Simulation summary

trigonal HfV3In2C2 [P3m1, #156] was studied in r2SCAN meta-GGA, where its volume of the conventional unit cell (Z = 1) equals 115.4 Å³.
Within HSE06 hybrid DFT, rhombohedral Ba2SrIn3Sn3H3 [R3, #146] is found to have a unit cell volume (hexagonal axes) of 940.0 Å³ and a number of atoms in the cell of 36.